| formula | space group | case | functional | remark | result | measured |
|---|---|---|---|---|---|---|
| BaC<sub>2</sub>F<sub>2</sub>O<sub>6</sub>Pb<sub>2</sub> | No. 166 | - | GW (G₀W₀@r2SCAN) | - | calculated band gap 6.50 eV | - |
| CdCON<sub>2</sub>H<sub>4</sub>Cl<sub>2</sub> | No. 2 | - | r2SCAN+rVV10 | - | mean phonon frequency (Cd) 104 cm-1; mean phonon frequency (C) 1002 cm-1; mean phonon frequency (O) 487 cm-1; mean phonon frequency (N) 644 cm-1; mean phonon frequency (H) 1698 cm-1; mean phonon frequency (Cl) 164 cm-1 | - |
| BaK<sub>2</sub>O<sub>4</sub>Zn<sub>2</sub> | No. 12 | - | r2SCAN+SOC | - | valence spin splitting 0.00 meV; valence spin splitting coefficient α 0.00 eV Å; conduction spin splitting 0.00 meV; conduction spin splitting coefficient α 0.00 eV Å | - |
| La<sub>4</sub>O<sub>12</sub>Zr<sub>3</sub> | No. 1 | lanthanum-site neodymium, site 1a at 0.56 0.09 0.26, in the growth that favours it most | r2SCAN with HSE06 band edges | further charges may be stable | formation energy with Fermi level at valence band top (charge 0) -0.05 eV | - |
| Ti<sub>2</sub>Ga/ZnO (000-1) Schottky contact | - | - | r²SCAN | - | interface energy -3.36 J/m² | - |
| AlLa<sub>2</sub>Pd<sub>3</sub> | No. 194 | - | r²SCAN | - | energy of formation -0.83 eV/atom | - |
| Al<sub>3</sub>AsN<sub>2</sub> | No. 156 | - | SevenNet-l3i5 (machine-learned potential) | doubtful: it relaxed to a cell whose proportions differ from the given one's by over 8%; without LO-TO splitting | top optical phonon 709 cm-1 | - |
| ditantalum pentoxide (Ta<sub>2</sub>O<sub>5</sub>) | No. 12 | - | r²SCAN | - | static permittivity 37.3 | Ta2O5 (phase not stated): static permittivity 25 (bulk material) |